DFT results

crystal	space group	theory	result
GaS	R-3m	r²SCAN+D3(BJ)	unit-cell volume (hexagonal axes, 12 atoms) 260.3 Å³; volume per atom 21.69 Å³
NiPt<sub>4</sub>Fe<sub>5</sub>	Pmmm	r²SCAN	unit-cell volume 134.4 Å³; number of formula units Z 1
CdHgSeTe	Fmm2	PBEsol	unit-cell volume 2011 Å³; number of formula units Z 16
Ti<sub>2</sub>Y<sub>2</sub>SiGe	Imma	vdW-DF3-opt1	unit-cell volume 484.3 Å³; number of atoms in the cell 24
YRhGa2	Cmcm	r²SCAN	unit-cell volume 289.1 Å³; number of atoms in the cell 16
Al4GaN3As2	P1	PBEsol	unit-cell volume 145.2 Å³; number of formula units Z 1
Mn<sub>3</sub>Cu<sub>3</sub>S<sub>8</sub>	R-3m	r²SCAN	unit-cell volume (hexagonal axes) 708.5 Å³; number of formula units Z 3
β-PbF<sub>2</sub>	-	RPBE	unit-cell volume (12 atoms) 225.6 Å³; volume per atom 18.80 Å³
fcc Ni	-	PBEsol	unit-cell volume 41.50 Å³; number of atoms in the cell 4
AgMgBa	P4/nmm	LDA	unit-cell volume (Z = 2) 171.5 Å³
MnVO(PO4)	P-1	r²SCAN+U	unit-cell volume 183.2 Å³; number of atoms in the cell 16; volume per atom 11.45 Å³
Ni<sub>2</sub>CuTa<sub>4</sub>	Cmmm	SevenNet-l3i5 (machine-learned potential)	unit-cell volume (Z = 2) 210.0 Å³
La4Mn5Si4O22	C2/m	r²SCAN+U	unit-cell volume 838.6 Å³; number of formula units Z 2
Zn<sub>6</sub>GeO<sub>8</sub>	Fm-3m	r²SCAN	unit-cell volume (Z = 4) 612.9 Å³; volume per atom 10.21 Å³
ZrCaN<sub>2</sub>	Imma	MACE-MPA-0 (machine-learned potential)	unit-cell volume 425.4 Å³; number of formula units Z 8; volume per atom 13.29 Å³
AlY<sub>2</sub>Si	P2<sub>1</sub>/m	PBEsol	unit-cell volume 182.5 Å³; number of formula units Z 2